formula  symmetry  functional  remark  net spin moment [Bohr magnetons per atom]
Mn1 Ni2  I4$_1$/amd  r2SCAN  the magnetic order is undecided  1.63
Cu1 Ge2 Mg1 O6  C2/c  r2SCAN  -  0.00
Cl8 Mn1 Rb3 Tl3  R-3m  r2SCAN+U+rVV10  -  0.33
Co2 Ga2 La1  I4/mmm  r2SCAN  -  0.00